Simulation summary

Compound, Space group, Functional, Result
tetragonal Li2Mg30Zn8O39 (lithium magnesium zinc oxide), "P4/mmm, #123", DFT (r2SCAN), cell volume V 747.3 Å³; number of formula units Z 1; volume per atom 9.460 Å³
rhombohedral H4OY2, "R-3m, #166", MACE-MPA-0 (machine-learned potential), cell volume V (hexagonal axes) 208.8 Å³; number of atoms in the cell 21
monoclinic S3SeSnZn2, "Cm, #8", SG4, cell volume V (14 atoms) 315.3 Å³
cubic BiHfKO6Sr, "F-43m, #216", SevenNet-0 (machine-learned potential), cell volume V 585.3 Å³; number of formula units Z 4
Na2ScTiSe4, P2/m, optPBE-vdW, cell volume V 180.4 Å³; number of formula units Z 1
tetragonal BeTe3 (beryllium telluride), "P-42_1m, #113", DFT-PBE, cell volume V (Z = 2) 254.2 Å³; volume per atom 31.77 Å³
monoclinic K3NdTb2Te6 (potassium neodymium terbium telluride), "C2/m, #12", r2SCAN+rVV10, cell volume V (24 atoms) 855.6 Å³
CdI2-type Cl2V, -, hybrid DFT (HSE06), cell volume V (Z = 1) 76.11 Å³; volume per atom 25.37 Å³
PBr5, Pbcm, r2SCAN+rVV10, cell volume V 782.9 Å³; number of atoms in the cell 24; volume per atom 32.62 Å³
hexagonal AlGeLa, "P6_3/mmc, #194", DFT-PBEsol, cell volume V (6 atoms) 137.1 Å³
tetragonal NbAs (niobium arsenide), "I4_1md, #109", PET-OMat-S (machine-learned potential), cell volume V (8 atoms) 143.0 Å³
triclinic C26H26Br2N2O3, "P-1, #2", rVV10, cell volume V (Z = 2) 1205 Å³